Calculated properties

DFT-r2SCAN run on Ca2AuSi3 [Fmmm] finished: E_f = -0.69 eV per atom